Computed values

Formula  Symmetry  System  Method  Result
hexagonal argentous oxide  P-3m1  -  PBEsol  phonon-limited electrical resistivity ρ_c at 300 K 33.72 μΩ-cm; electron-phonon coupling parameter 0.522; electron MFP at 300 K 3.194 nm
LiAg  P-6m2  on the lattice of LiPt  PBEsol  phonon-limited electrical resistivity ρ_c at 300 K 7.202 μΩ-cm